First-principles data

* B2 IrAl: r²SCAN volume of the conventional unit cell (2 atoms) 26.80 Å³, volume per atom 13.40 Å³
* rhombohedral CuRhS2 (space group R-3m): r²SCAN volume of the conventional unit cell (hexagonal axes) 217.8 Å³, number of atoms in the cell 12